Calculated properties

C12H12CoO6 [P21/c] by r2SCAN+rVV10 shifted to the HSE06 gap → refractive index at long wavelengths 1.85, electronic permittivity 3.42, refractive index at 589 nm 1.95, birefringence at long wavelengths 0.587, birefringence at 589 nm 0.755, Abbe number 8.6
Ti2Au8Al [Immm] by r²SCAN → theoretical band gap 0.00 eV
Ba2ErCl7 [P21/c] by r2SCAN+rVV10 → electron density of states mass 6.5 m_e, effective density of conduction states at 300 K 4.2e+20 per cm³, distance to the next conduction band 0.00 eV, hole mass 16 m_e, hole density of states mass 11 m_e, effective density of valence states at 300 K 9.8e+20 per cm³
BeSiAsP [Cc] by r²SCAN → rms displacement along one axis at 298 K (Be) 0.087 Å, rms displacement along one axis at 298 K (Si) 0.073 Å, rms displacement along one axis at 298 K (As) 0.072 Å, rms displacement along one axis at 298 K (P) 0.073 Å
MgSc2O [R3m], (11-20)-oriented surface, 4.8 Å film by GGA-PBEsol → surface energy 1.27 J/m2
barium calcium tungstate [I4/m], K_{Ba} center by r2SCAN with HSE06 band edges → transition level above valence band (0/-1) 0.96 eV, transition level below conduction band (0/-1) 3.36 eV
MnSO3·3H2O [P212121] by r2SCAN+U+rVV10 → hole mass (along c) 24 m_e, hole mass (along b) 44 m_e
YSc3O6 [P21/m], Zr on Sc's site, site 2e at 0.68 0.25 0.01, in the growth that favours it most by r2SCAN with HSE06 band edges → formation energy with Fermi level at valence band top (charge +1) -4.09 eV, formation energy with Fermi level at valence band top (charge 0) 0.14 eV
glassy ZrO2-doped HfO2 (15 mol% ZrO2) by r2SCAN with HSE06's shift (remark: a learned potential made the glass) → theoretical Tauc gap 5.323 eV, refractive index at 633 nm 2.108
WPd2 [Immm] by r²SCAN → formation energy -0.04 eV/atom
InSbSe2 [R-3m] by r2SCAN+rVV10 → volume 26.6 Å³/atom
ordered Ta0.5Nb2.5In [I4/mmm] by HSE → volume 18.7 Å³/atom
Ti2MoVN4 [P3m1] by MACE-MPA-0 (machine-learned potential) → lowest optical phonon at the zone centre (negative if imaginary) 124.2 cm⁻¹
Tl6MgCl8 [Fm-3m] by r2SCAN+rVV10 → electrons per atom (filled shells, Tl 6s) 1.9, band centre from the valence band top (filled shells, Tl 6s) -3.36 eV, electrons per atom (filled shells, Tl 6p) 0.7, electrons per atom (filled shells, Cl 3p) 5.5, band centre from the valence band top (filled shells, Cl 3p) -2.14 eV
CaMn4P12 [Im-3] by r²SCAN → states at the Fermi level 0.29 per eV per atom
Cs2Ca2BiAs [P4mm] by r2SCAN+rVV10 → electron density of states mass 0.22 m_e, effective density of conduction states at 300 K 2.5e+18 per cm³, distance to the next conduction band 0.12 eV, hole mass 2.2 m_e, hole density of states mass 6.0 m_e, effective density of valence states at 300 K 3.6e+20 per cm³
tungsten diarsenide [C2/m] by GGA-PBEsol → density of states within about 0.2 eV of the Fermi level 0.385 states/eV per atom
Ba2Nb6O15(TeO3)2 [C2/m], (001)-oriented surface, outermost layer a half-occupied layer of O, subsurface Ba, from the bulk band edges by r²SCAN → surface electron affinity 3.12 eV
half-Heusler ZrRuTe by r²SCAN → mean Bader basin volume (Zr) 15.0 Å³, mean Bader basin volume (Ru) 20.8 Å³, mean Bader basin volume (Te) 26.5 Å³
CsYAs2S7 [C2] by r2SCAN+rVV10 → nearest neighbours (As–S) 2.14 Å, nearest neighbours (Y–S) 2.74 Å, nearest neighbours (Cs–S) 3.57 Å
BaAu3Ga4 [P4/mmm] by r²SCAN → absorption of a small sphere in water (400 to 700 nm) 17 μm²/μm³, absorption of a small sphere in water (700 to 1350 nm) 3.9 μm²/μm³
Ta6Si5 [Ibam] by r²SCAN → mean Bader charge (Ta) 0.86 e, mean Bader charge (Si) -1.04 e
ordered Mg3Al0.5In0.5 [P4/mmm] by PET-OMat-S (machine-learned potential) → lowest optical phonon at the zone centre (negative if imaginary) 86.63 cm⁻¹
CaLaBi6 [P4/mmm], (001)-oriented surface, outermost layer a half-occupied layer of CaBi, subsurface 2 Bi by r2SCAN+rVV10 → work function 3.24 eV
LaY4S6 [Cmcm] by r²SCAN → states at the Fermi level per eV per atom of its element (La 5d) 0.23, states at the Fermi level per eV per atom of its element (La 4f) 0.12, states at the Fermi level per eV per atom of its element (Y 4d) 0.63, states at the Fermi level per eV per atom of its element (S 3p) 0.053
Zr4PtCu3 [Pmm2] by r²SCAN → net magnetic moment 0.00 μB/atom
Ca2Ti2SnSiO10 [C2], +2.25% biaxial strain in the (010) plane by HSE → lowest optical phonon at the zone centre (negative if imaginary) -239.7 cm⁻¹
PdHg (110) [P4/mmm] deposited on CuGaSe2 (103) [I-42d] by r2SCAN+rVV10 (remark: this method failed a lab check: work of separation) → work of separation 1.05 J/m²
tantalum pentoxide [C2/m] by r2SCAN+rVV10 → isochoric specific heat at 298 K 0.300 J/(g K)
Ni8PtB2 [C2/m] by r²SCAN → mean Bader charge (Ni) 0.14 e, mean Bader charge (Pt) -0.67 e, mean Bader charge (B) -0.23 e
barium telluride [P63/mmc], I_{Te} center by r2SCAN+rVV10 with HSE06 band edges → unpaired electrons (charge +1) 0.00, unpaired electrons (charge 0) 1
Y3InO6 [R-3], H_{i} center by derived from the study of a defect (r2SCAN, against HSE06's band edges), and from the study of self-trapping (r2SCAN, with the carrier's self-interaction removed) → cost of replacing a hole by a proton -1.31 eV